DFT results

ScCo2Al2 (space group I4/mmm)
functional: PBEsol
conventional cell volume (Z = 2): 149.2 Å³

LiMnNbTe4 (space group I-4)
functional: r2SCAN
conventional cell volume: 490.0 Å³
number of atoms in the cell: 14

ordered ZnSe0.25Te0.75 (space group Amm2)
functional: PBEsol
conventional cell volume (16 atoms): 423.8 Å³

Ca2HgGe (space group Fm-3m)
functional: r2SCAN
conventional cell volume: 403.0 Å³
number of formula units Z: 4

rock-salt BaS
functional: PBEsol, at 300 K with vibrations, on the crystal relaxed again in that
conventional cell volume: 257.2 Å³
number of formula units Z: 4
volume per atom: 32.15 Å³

ordered Rb0.5K0.5Se (space group P-62m)
functional: r2SCAN+rVV10
conventional cell volume (12 atoms): 433.7 Å³

WAu5 (space group Cmmm)
functional: OFR2
conventional cell volume (12 atoms): 203.0 Å³

Sc3Be4Si2B2 (space group I4/mmm)
functional: PBEsol
conventional cell volume (Z = 2): 261.6 Å³
volume per atom: 11.89 Å³

MoKrI3 (space group P63/mmc)
functional: r2SCAN+rVV10
conventional cell volume (Z = 2): 379.5 Å³

Cu
functional: LDA
conventional cell volume (4 atoms): 44.40 Å³
volume per atom: 11.10 Å³

ThAgAsO (space group R-3m)
functional: r2SCAN
conventional cell volume (hexagonal axes, 24 atoms): 472.6 Å³

SrHgBr3 (space group R3c)
functional: PBEsol
conventional cell volume (hexagonal axes, 30 atoms): 1029 Å³